Computed values

When Mg2Te2O7 [Cm] is calculated with r2SCAN, the 5s orbital population per Te atom (occupied states) is 1.0, the tellurium 5s band centre (filled states only, valence band top at zero) is -8.33 eV, the 5p orbital population per Te atom (occupied states) is 1.6, the tellurium 5p band centre (filled states only, valence band top at zero) is -4.38 eV, the 2p orbital population per O atom (occupied states) is 5.1 and the oxygen 2p band centre (filled states only, valence band top at zero) is -2.26 eV.